Task: estimate the r2SCAN+rVV10 shifted to the HSE06 gap result for monoclinic Cs₂RbUBr₈ (space group P2/m).
Answer: theoretical absorption edge offset above Eg 0.14 eV, direct absorption onset at α = 10 μm⁻¹ 1.72 eV and ideal solar cell efficiency for a 0.5 μm thick absorber with direct absorption only 24.8 %

Q: What does r2SCAN+rVV10 shifted to the HSE06 gap give for Hg2As3Cl (space group C2/c)?
A: The theoretical absorption edge offset above Eg is 0.41 eV, the direct absorption onset at α = 10 μm⁻¹ is 2.07 eV, the α_direct at λ = 589 nm is 12 per μm and the ideal solar cell efficiency for a 0.5 μm thick absorber with direct absorption only is 17.9 %.